DFT results

| compound | symmetry | system | functional | remark | result |
|---|---|---|---|---|---|
| SnGeHfO₆ | P312, trigonal | - | r2SCAN meta-GGA | - | lowest optical phonon at the zone centre (negative if imaginary) 79.02 cm⁻¹ |
| TiS₂ | P4₂/mnm, tetragonal | - | HISS | - | lowest optical phonon at the zone centre (negative if imaginary) 48.65 cm⁻¹ |
| YGaSi2 | P4/mmm | - | MACE-MPA-0 (machine-learned potential) | - | lowest optical phonon at the zone centre (negative if imaginary) -149.4 cm⁻¹ |
| ZnHfO₃ | R3c, rhombohedral | - | r2SCAN meta-GGA | - | lowest optical phonon at the zone centre (negative if imaginary) 80.46 cm⁻¹; mean electronic relative permittivity 4.383; long-wavelength refractive index (mean over directions) 2.094; birefringence (extraordinary less ordinary index) -0.031 |
| ZnYGaSe₂STe | P1, triclinic | on the lattice of ZnInGaSe2STe | r2SCAN meta-GGA | - | lowest optical phonon at the zone centre (negative if imaginary) 47.11 cm⁻¹ |
| Na₄ZnAs₂ | R3̄m, rhombohedral | - | PET-MAD-S 1.6 (machine-learned potential) | - | lowest optical phonon at the zone centre (negative if imaginary) 34.00 cm⁻¹ |
| Ca4BiTe2Br | I4/mmm | at 0.5 GPa | DFT-LDA | - | lowest optical phonon at the zone centre (negative if imaginary) 52.98 cm⁻¹ |
| In₅GaP₅As | P3m1, trigonal | +2% biaxial strain in the (11-20) plane, other dimensions held | GFN1-xTB (tight binding) | - | lowest optical phonon at the zone centre (negative if imaginary) 27.89 cm⁻¹ |
| BaSrZnTeO₆ | F4̄3m, cubic | - | SevenNet-0 (machine-learned potential) | - | lowest optical phonon at the zone centre (negative if imaginary) -72.23 cm⁻¹ |
| Pb5Se4Te | C2/m | +0.75% uniaxial strain along [001] | DFT (PBEsol) | - | lowest optical phonon at the zone centre (negative if imaginary) 37.13 cm⁻¹ |
| Ta2Ru3In | P4/mmm | - | HSE06 hybrid DFT | - | lowest optical phonon at the zone centre (negative if imaginary) 86.85 cm⁻¹ |
| AlW₂C₂ | Immm, orthorhombic | - | DFT (PBEsol) | - | lowest optical phonon at the zone centre (negative if imaginary) 121.1 cm⁻¹ |
| LaAg2Al2 | I4/mmm | - | PET-MAD-S 1.6 (machine-learned potential) | doubtful: it relaxed to a cell whose proportions differ from the given one's by over 8% | lowest optical phonon at the zone centre (negative if imaginary) 85.53 cm⁻¹ |
| hR24-WB₃ | R3̄m, rhombohedral | - | HSE06 hybrid DFT | - | lowest optical phonon at the zone centre (negative if imaginary) 199.2 cm⁻¹ |
| AgCuCdSiSe₄ | I4̄, tetragonal | +2.4% uniaxial strain along [110] | r2SCAN meta-GGA | - | lowest optical phonon at the zone centre (negative if imaginary) 33.58 cm⁻¹ |
| Sc2CrCo3 | R-3m | - | HSE06 hybrid DFT | - | lowest optical phonon at the zone centre (negative if imaginary) 158.1 cm⁻¹ |
| In₂Al₄P₃As₃ | P3m1, trigonal | +2% biaxial strain in the (0001) plane, other dimensions held | PET-OMAD-S (machine-learned potential) | - | lowest optical phonon at the zone centre (negative if imaginary) 35.90 cm⁻¹ |
| MgCd₅Te₆ | C222, orthorhombic | +4.5% shear strain between [010] and [001] | DFT (PBEsol) | - | lowest optical phonon at the zone centre (negative if imaginary) 33.82 cm⁻¹ |
| Cs₂LiInCl₆ | P3̄m1, trigonal | -0.75% uniaxial strain along [1-100] | DFT (PBEsol) | - | lowest optical phonon at the zone centre (negative if imaginary) 33.22 cm⁻¹ |
| In₅N₂P₂As | R3m, rhombohedral | - | MACE-MPA-0 (machine-learned potential) | - | lowest optical phonon at the zone centre (negative if imaginary) 33.87 cm⁻¹ |
| AgMnO₂ | C2/m, monoclinic | +2% biaxial strain in the (100) plane, other dimensions held | DFT (PBEsol) | not the ground state | lowest optical phonon at the zone centre (negative if imaginary) 83.01 cm⁻¹ |
| W5Nb3 | Pm | - | MACE-MPA-0 (machine-learned potential) | - | lowest optical phonon at the zone centre (negative if imaginary) 67.35 cm⁻¹ |
| ordered Al₀.₇₅In₀.₂₅Se | Pm3̄m, cubic | +1.6% uniaxial strain along [110] | r2SCAN meta-GGA | - | lowest optical phonon at the zone centre (negative if imaginary) -41.12 cm⁻¹ |
| PbAt₂ | P6₃mc, hexagonal | -1.2% uniaxial strain along [11-20] | DFT-LDA | - | lowest optical phonon at the zone centre (negative if imaginary) 14.10 cm⁻¹ |
| MnCr2SnO6 | R3 | - | rigid-ion Morse (force field) | - | lowest optical phonon at the zone centre (negative if imaginary) 178.5 cm⁻¹ |
| Ti3Zn2Ga | P4/mmm | - | SevenNet-0 (machine-learned potential) | - | lowest optical phonon at the zone centre (negative if imaginary) 88.85 cm⁻¹ |
| GaAs | - | +2.4% uniaxial strain along [111] | DFT (PBEsol) | - | lowest optical phonon at the zone centre (negative if imaginary) 253.0 cm⁻¹ |
| TaRuRhGa | F4̄3m, cubic | - | HISS | - | lowest optical phonon at the zone centre (negative if imaginary) 139.2 cm⁻¹ |
| Ba2RuAlO6 | Fm-3m | +4.5% shear strain between [110] and [001] | r2SCAN meta-GGA | not the ground state | lowest optical phonon at the zone centre (negative if imaginary) 133.1 cm⁻¹ |
| ordered Hf₀.₅Ti₀.₅SnC₂ | P3m1, trigonal | - | r2SCAN meta-GGA | - | lowest optical phonon at the zone centre (negative if imaginary) 65.28 cm⁻¹; mean electronic relative permittivity 10.80; long-wavelength refractive index (mean over directions) 3.287 |
| CsKSe | P4₂/mmc, tetragonal | - | r2SCAN meta-GGA | - | lowest optical phonon at the zone centre (negative if imaginary) 45.48 cm⁻¹ |
| K₄AuHCl₂ | P2/m, monoclinic | - | DFT (PBEsol) | - | lowest optical phonon at the zone centre (negative if imaginary) 37.88 cm⁻¹; mean electronic relative permittivity 2.954; long-wavelength refractive index (mean over directions) 1.719 |